## Rh₅Mn₄Mg (space group P4/mmm)
r²SCAN results
E_above_hull: 2 meV per atom
cohesive energy per atom: 4.62 eV/atom
electronic density of states at the Fermi level N(EF): 0.71 per eV per atom
band value of the electronic specific heat coefficient: 16.6 mJ/(mol K²)
volumetric mass density: 8.99 g/cc